Calculated properties

formula & space group & case & theory & remark & result \\
\hline
RbRuCl6 & R-3m & - & r2SCAN + spin-orbit coupling & - & magnetic anisotropy constant 0.32 MJ/m³; magnetic anisotropy energy 0.43 meV per magnetic atom \\
monoclinic KCdUTe3 & P21/m & - & r2SCAN+rVV10 & - & magnetisation 0.16 T \\
purpurite (MnPO4) & - & - & r2SCAN+U and HSE06 & - & strongest infrared line 925 cm-1; strongest infrared line's intensity 1470 km/mol; total infrared intensity 6123 km/mol; highest polar longitudinal frequency 1212 cm-1 \\
antifluorite Na2S & Fm-3m & Na vacancy & r2SCAN with HSE06 band edges & further charges may be stable & transition level above valence band (0/-1) 1.30 eV; transition level below conduction band (0/-1) 2.23 eV \\
Ca(111) grown on ZrN(100) & - & - & r2SCAN+rVV10 & - & work of separation 1.30 J/m²; shortest distance across 2.56 Å; contact potential 1.06 eV \\
wurtzite ZnO & - & H_i–Na_Zn center & DFT (r2SCAN) & a level of Na_Zn may be missing & binding energy (positive if they attract) (Na_Zn(-1) + H_i(+1) → Na_Zn–H_i(0)) 0.96 eV \\
rhombohedral K3Sc3PaS8 & R-3m & - & r2SCAN+rVV10 & - & electron density of states mass 0.60 m_e; effective density of conduction states at 300 K 1.2e+19 per cm³; distance to the next conduction band of its spin 0.06 eV; distance to the conduction bottom of the other spin 0.08 eV; hole mass 21 m_e; hole density of states mass 7.5 m_e \\
monoclinic Ca2W3O8 & Cm & for T = 600 K & r2SCAN+U & - & frequency below which heat is carried in 100 nm grains (50%) 70 cm-1; frequency below which heat is carried in 100 nm grains (90%) 174 cm-1 \\
triclinic C14H26N2O10 & P1 & - & r2SCAN+rVV10 & - & gap slope with pressure -110 meV/GPa; calculated gap slope with log volume 1.78 eV; calculated least direct gap slope with log volume 1.47 eV; hydrostatic bulk modulus 16.3 GPa \\
MgCO3(10−14) (calcite type) covered by Cd(0001) & - & - & r2SCAN+rVV10 & this method failed a lab check: a work of adhesion's change between two substrates & work of separation 0.340 J/m²; work of adhesion (at most twice the metal's surface energy) 0.341 J/m²; contact angle 105 degrees \\
Y2PCl2 & P-3m1 & - & r2SCAN+rVV10 & - & energy of formation -2.30 eV per atom \\
orthorhombic NiCr2O4 & Ima2 & V_Cr⁰ center, lattice site 4a (0 0 0.5), μ_Cr at the Cr-rich limit & r2SCAN+U & - & defect formation energy 6.53 eV \\